ScSbS3 (space group P21/m)
functional: HSE06+D3
ΔHf: -1.21 eV/atom

MgMn3TiO8 (space group C2/m)
functional: r2SCAN+U
ΔHf: -2.35 eV/atom

HfFeRhIn (space group P-42m)
functional: HSE06
remark: doubtful: it includes the strain energy of another functional's geometry
ΔHf: -0.37 eV/atom

Sc4Sb2AsTe (space group Cmmm)
functional: SG4
ΔHf: -1.15 eV/atom

CdAl2 (space group Fm-3m)
functional: vdW-DF
ΔHf: 0.20 eV/atom

MnRh5Pt2 (space group I4/mmm)
functional: r2SCAN
ΔHf: -0.13 eV/atom

NiCo2In3 (space group P4/mmm)
functional: PET-OMat-S (machine-learned potential)
ΔHf: 0.06 eV/atom

cubic silver tungstate
functional: PBE
ΔHf: -1.24 eV/atom
measured: Ag2WO4 (phase not stated): formation enthalpy = -221.2 kcal/mol (298 K)

lanthanum niobate (space group P21/c)
functional: HSE06
ΔHf: -3.24 eV/atom

BaIrAs (space group P213)
functional: r2SCAN
ΔHf: -0.92 eV/atom

La2RhIn8 (space group P4/mmm)
functional: r2SCAN
ΔHf: -0.59 eV/atom

Rh2TiAl (space group Fm-3m)
functional: r2SCAN
ΔHf: -1.06 eV/atom